{"formula": "RbGa(SeO₄)₂", "sg": "No. 147", "xc": "r²SCAN", "volume of the conventional unit cell (12 atoms) [Å³]": 182.5, "volume per atom [Å³]": 15.21}
{"formula": "Al₈P₅As₃", "sg": "No. 6", "xc": "PBE", "volume of the conventional unit cell [Å³]": 349.0, "number of formula units Z": 1}